DFT results

T2-MgAl2C2, under an applied pressure of 2 GPa by DFT (PBEsol) => CBM effective mass 0.35 m0
CaGa2N2 (space group P-6m2) by r2SCAN meta-GGA => CBM effective mass 0.21 m0
Sr2ZnN2 (space group I4/mmm) by mBJ => CBM effective mass 0.46 m0
Sr2ZnP2 (space group I4/mmm) by rev-vdW-DF2 => CBM effective mass 0.40 m0
BiAlO3 (space group R3m), ε_biax = -2% in the (0001) plane by DFT (PBE) => CBM effective mass 0.31 m0
anti-CdCl2-type Cs2O (space group R-3m) by DFT-LDA => CBM effective mass 0.33 m0
wurtzite AlN, ε_biax = -0.75% in the (0001) plane by PW91 => CBM effective mass 0.31 m0
ordered Al0.25In0.75N (space group P-43m) by WC => CBM effective mass 0.07 m0
LiF (space group Fm-3m), under an applied pressure of 3 GPa by WC => CBM effective mass 0.89 m0
Ca3NSb (space group Pm-3m) by DFT-LDA => CBM effective mass 0.14 m0
NaScAs2O7 (space group C2) by r2SCAN meta-GGA => CBM effective mass 0.57 m0
B2AsSb (space group R3m) by r2SCAN meta-GGA => CBM effective mass 0.30 m0
wurtzite MgSe (space group P63mc), -2% biaxial strain in the (0001) plane by GLLB-SC => CBM effective mass 0.24 m0
vacancy-ordered double perovskite Cs2SnCl6 by DFT (PBEsol) => CBM effective mass 0.55 m0
PbGa2O4 (space group Ama2) by r2SCAN meta-GGA => CBM effective mass 1.19 m0
Ga2AlP3 (space group I-4m2) by MS2 (remark: doubtful) => CBM effective mass 0.35 m0